Formula & Symmetry & Method & Volume per atom [Å^3/atom] \\
\hline
Pt$_2$AgIn$_4$ & R$\bar{3}$m & r2SCAN & 22.1 \\
MoAu$_3$ & I4/mmm & PBEsol & 16.5 \\
ZnIn$_2$Te$_4$ & I$\bar{4}$2m & r²SCAN+rVV10 & 33.6 \\
Cd3GeO4 & P1 & PBEsol & 16.3 \\